{"compound": "Ca3ZnO", "space_group": "I4/mcm", "method": "phonons alone in PBEsol, at 300 K", "electron mean free path at 300 K [nm]": 4.2}